Computed values

DFT-HSE06 gives IrLi2Si in F-43m a conventional cell volume of 192.0 Å³ and a number of atoms in the cell of 16.